Calculated properties

compound, space group, functional, remark, result
monoclinic Se2S, P21, DFT-r2SCAN, signs depend on the cell's orientation, second-harmonic generation coefficient d14 -28.9 pm/V; second-harmonic generation coefficient d22 -21.5 pm/V; second-harmonic generation coefficient d16 -5.82 pm/V; second-harmonic generation coefficient d23 -4.18 pm/V
tetragonal Ag2Sr2TeSeF2, P4mm, DFT-r2SCAN, signs depend on the cell's orientation, second-harmonic generation coefficient d31 2.71 pm/V; second-harmonic generation coefficient d33 2.37 pm/V
rhombohedral cesium germanium bromide, R3m, DFT-r2SCAN, signs depend on the cell's orientation, second-harmonic generation coefficient d33 27.7 pm/V; second-harmonic generation coefficient d31 17.1 pm/V; second-harmonic generation coefficient d22 -7.74 pm/V
BaSrMgSbAs, Cmc21, DFT-r2SCAN, signs depend on the cell's orientation, second-harmonic generation coefficient d32 -9.51 pm/V; second-harmonic generation coefficient d31 -9.43 pm/V; second-harmonic generation coefficient d33 -1.57 pm/V
monoclinic Ag2SiSe3, Cc, DFT-r2SCAN, signs depend on the cell's orientation, second-harmonic generation coefficient d11 -33.9 pm/V; second-harmonic generation coefficient d12 23.8 pm/V; second-harmonic generation coefficient d32 -15.8 pm/V; second-harmonic generation coefficient d13 12.4 pm/V; second-harmonic generation coefficient d31 8.03 pm/V; second-harmonic generation coefficient d33 -5.78 pm/V
Sr(AsF6)2, I-42d, DFT-r2SCAN, signs depend on the cell's orientation, second-harmonic generation coefficient d14 0.01 pm/V
rhombohedral CaZrS3O12, R3c, DFT-r2SCAN, signs depend on the cell's orientation, second-harmonic generation coefficient d22 0.88 pm/V; second-harmonic generation coefficient d33 -0.73 pm/V; second-harmonic generation coefficient d31 0.67 pm/V
monoclinic GaLaSe2, Pm, DFT-r2SCAN, signs depend on the cell's orientation, second-harmonic generation coefficient d33 -43.3 pm/V; second-harmonic generation coefficient d11 -32.8 pm/V; second-harmonic generation coefficient d32 31.0 pm/V; second-harmonic generation coefficient d12 -20.3 pm/V; second-harmonic generation coefficient d31 15.0 pm/V; second-harmonic generation coefficient d13 -14.5 pm/V
orthorhombic AlBa2SbSe5, Cmc21, DFT-r2SCAN, signs depend on the cell's orientation, second-harmonic generation coefficient d31 9.23 pm/V; second-harmonic generation coefficient d32 7.43 pm/V; second-harmonic generation coefficient d33 7.16 pm/V
tetragonal ordered Mg0.2Cd0.8Te, I-4m2, DFT-r2SCAN, signs depend on the cell's orientation, second-harmonic generation coefficient d31 -48.8 pm/V
monoclinic MgCu2SiSe2S2, C2, DFT-r2SCAN, signs depend on the cell's orientation, second-harmonic generation coefficient d23 3.91 pm/V; second-harmonic generation coefficient d14 3.74 pm/V; second-harmonic generation coefficient d16 -3.02 pm/V; second-harmonic generation coefficient d22 1.23 pm/V
orthorhombic ordered Mg0.75Hg0.25S, Pmn21, DFT-r2SCAN, signs depend on the cell's orientation, second-harmonic generation coefficient d33 -8.48 pm/V; second-harmonic generation coefficient d31 4.17 pm/V; second-harmonic generation coefficient d32 3.76 pm/V
orthorhombic Zn2MgO3, Imm2, DFT-r2SCAN, signs depend on the cell's orientation, second-harmonic generation coefficient d31 -5.64 pm/V; second-harmonic generation coefficient d32 5.18 pm/V; second-harmonic generation coefficient d33 -0.35 pm/V
trigonal WPdSrO6, P312, DFT-r2SCAN, signs depend on the cell's orientation, second-harmonic generation coefficient d22 5.46 pm/V
tetragonal Ga3CuP2Se2, P-4m2, DFT-r2SCAN, signs depend on the cell's orientation, second-harmonic generation coefficient d31 58.6 pm/V